Calculated properties

formula & space group & method & bulk modulus B [GPa] \\
\hline
monoclinic Cu1 S4 Sr1 Ta1 & P2$_1$/m & r2SCAN+rVV10 & 24 \\